Ba6Sr3Mg (P21/m) by r2SCAN → energy above the hull (EAH) 18 meV atom⁻¹, cohesion energy 1.95 eV/atom, density 3.21 g cm⁻³
HfNiP (P-6m2) by HSE06 → lowest optical phonon frequency at Γ (imaginary shown as negative) 145.1 1/cm
CaSnO3 (Pnma) by HSE06 with spin-orbit coupling where it matters, over all directions → electron effective mass m* 0.40 m₀
a-Si22.6K9.4Mg9O58.9 by r2SCAN with HSE06's shift (remark: a learned potential made the glass) → theoretical band gap energy by the Tauc method 5.718 eV, index of refraction (n) for 633 nm light 1.511
MgCo4P2 (P42/mnm) by r2SCAN → occupation n_3d per Co atom 7.9, E_F-referenced center of mass of the occupied Co 3d partial DOS -2.04 eV, occupation n_3p per P atom 3.9, E_F-referenced center of mass of the occupied P 3p partial DOS -5.34 eV
CaNi2Zn9 (P6/mmm) by r2SCAN → volume 15.0 Å^3/atom
W2Se3Te (Pmm2), Bi_Te center, 1 of 4 replaced by LDA (remark: doubtful: the moment doesn't fit the electron count, so bands are partly filled on this k-mesh) → theoretical width of the largest electronic gap close to E_F 0.586 eV, theoretical energy gap between occupied and unoccupied states 0.000 eV
TlCrGe2Br8 (P-3) by r2SCAN+U+rVV10 → density-of-states mass of conduction electrons 3.1 m₀, CB effective density of states at 300 K 1.3e+20 cm^-3, energy separation to the next conduction band of the same spin 0.11 eV, energy offset to the CBM of the other spin channel 1.10 eV, effective mass (holes) 2.7 m₀, hole DOS effective mass 5.0 m₀
Ce2Si2O7 (P21/c) by r2SCAN+U → energy above the hull (EAH) 6 meV atom⁻¹, density 4.79 g cm⁻³ [experiment: density = 4.84 g/cm³ (type G (pseudo-orthorhombic, P21/n), powder, X-ray density)]
CsGaP (Immm), (013) surface by r2SCAN+rVV10 → specific surface energy 0.38 J m-2
PdGeF6 (R-3) by r2SCAN → phonon mean free path at 50% cumulative lattice thermal conductivity at 300 K (BTE, r2SCAN) 39.3 nm, r2SCAN BTE 4ph share of heat-carrying phonon scattering at T = 300 K 17.4 %
C13H18N4O2S (P-1) by r2SCAN+rVV10 → C–S nearest-neighbor distance 1.70 Å